Computed values

DFT (r2SCAN) gives tetragonal Au4Hf (space group I4/m, tetragonal) a unit-cell volume (10 atoms) of 178.2 Å³.

DFT (r2SCAN) gives tetragonal Mn3NSb (space group P-4m2, tetragonal) a volume of the conventional unit cell (5 atoms) of 74.45 Å³.